NaFeI4 (I-4); TASK (remark: not the ground state); magnetic moment: 5.00 μB/formula unit